Simulation summary

Within DFT (r2SCAN), B5P2As2Sb (R3m) (remark: doubtful) is found to have a c-axis component of the lattice thermal conductivity tensor at 300 K of 75.22 W/mK.